r2SCAN run on AuInLi₂ (No. 216) finished: Fermi-level DOS including spin-orbit effects = 0.29 per eV per atom
r2SCAN run on Co₅Hf₆ (No. 71) finished: Fermi-level DOS including spin-orbit effects = 0.51 per eV per atom, cohesive energy including spin-orbit coupling = 5.67 eV per atom
r2SCAN run on InMg₉Sn₂ (No. 123) finished: Fermi-level DOS including spin-orbit effects = 0.32 per eV per atom
r2SCAN run on Rh₃TaZn₂ (No. 123) finished: Fermi-level DOS including spin-orbit effects = 0.29 per eV per atom, cohesive energy including spin-orbit coupling = 4.94 eV per atom
r2SCAN run on Ba2PdAu7 (P-4m2) finished: Fermi-level DOS including spin-orbit effects = 0.20 per eV per atom
r2SCAN+rVV10 run on Sn4SbP2 (R-3m) finished: Fermi-level DOS including spin-orbit effects = 0.27 per eV per atom
r2SCAN+U+rVV10 run on AgBr₈Mn₂Tl (No. 147) finished: Fermi-level DOS including spin-orbit effects = 0.21 per eV per atom
r2SCAN run on MnNi4Pt5 (Pmmm) finished: Fermi-level DOS including spin-orbit effects = 0.92 per eV per atom, cohesive energy including spin-orbit coupling = 4.95 eV per atom
r2SCAN run on AuNb₃Ti₃ (No. 2) finished: Fermi-level DOS including spin-orbit effects = 1.03 per eV per atom
r2SCAN run on AuBiNb (No. 139) finished: Fermi-level DOS including spin-orbit effects = 0.56 per eV per atom
r2SCAN run on Sc3CoAl3Sn2 (P-62m) finished: Fermi-level DOS including spin-orbit effects = 0.33 per eV per atom
r2SCAN+rVV10 run on CaSbZr (No. 129) finished: Fermi-level DOS including spin-orbit effects = 0.27 per eV per atom
r2SCAN run on As₂Pd₈Pt (No. 12) finished: Fermi-level DOS including spin-orbit effects = 0.62 per eV per atom
r2SCAN run on As₂HfTi (No. 164) finished: Fermi-level DOS including spin-orbit effects = 0.37 per eV per atom
r2SCAN run on Sr3Ir4In4 (I-43m) finished: Fermi-level DOS including spin-orbit effects = 0.67 per eV per atom
r2SCAN run on URuSb2 (P4/nmm) finished: Fermi-level DOS including spin-orbit effects = 0.72 per eV per atom
r2SCAN run on In₄Pd₅Pt₄ (No. 87) finished: Fermi-level DOS including spin-orbit effects = 0.41 per eV per atom
r2SCAN run on CSc₈Se₃Te₃ (No. 166) finished: Fermi-level DOS including spin-orbit effects = 0.53 per eV per atom
r2SCAN run on Al₁₆Pt₇Ti₆ (No. 225) finished: Fermi-level DOS including spin-orbit effects = 0.27 per eV per atom, cohesive energy including spin-orbit coupling = 5.06 eV per atom
r2SCAN run on Pd₃Se₂Tl₂ (No. 166) finished: Fermi-level DOS including spin-orbit effects = 0.47 per eV per atom
r2SCAN run on Zr5Sn (P-62m) finished: Fermi-level DOS including spin-orbit effects = 1.10 per eV per atom
r2SCAN run on Au₃Ba₄S (No. 6) finished: Fermi-level DOS including spin-orbit effects = 0.42 per eV per atom
r2SCAN run on Co5Ir4 (I4/mmm) finished: Fermi-level DOS including spin-orbit effects = 1.09 per eV per atom, cohesive energy including spin-orbit coupling = 5.35 eV per atom
r2SCAN run on AuLa₃Ni₈ (No. 160) finished: Fermi-level DOS including spin-orbit effects = 0.54 per eV per atom
r2SCAN run on AuNb₆Pd₅ (No. 71) finished: Fermi-level DOS including spin-orbit effects = 0.64 per eV per atom
r2SCAN run on Ce₂N₅PuTa (No. 36) finished: Fermi-level DOS including spin-orbit effects = 0.35 per eV per atom
r2SCAN+rVV10 run on La2PtTe (R-3m) finished: Fermi-level DOS including spin-orbit effects = 0.26 per eV per atom
r2SCAN run on AgBa₃Pt (No. 65) finished: Fermi-level DOS including spin-orbit effects = 0.50 per eV per atom
r2SCAN run on NiIr2Zn (C2/m) finished: Fermi-level DOS including spin-orbit effects = 0.69 per eV per atom, cohesive energy including spin-orbit coupling = 4.81 eV per atom
r2SCAN run on Pt₂Ru₃V₃ (No. 47) finished: Fermi-level DOS including spin-orbit effects = 0.61 per eV per atom, cohesive energy including spin-orbit coupling = 5.70 eV per atom
r2SCAN run on Y2RuAuAl4 (Amm2) finished: Fermi-level DOS including spin-orbit effects = 0.54 per eV per atom
r2SCAN run on HfNTi₂Zn (No. 123) finished: Fermi-level DOS including spin-orbit effects = 0.53 per eV per atom, cohesive energy including spin-orbit coupling = 5.24 eV per atom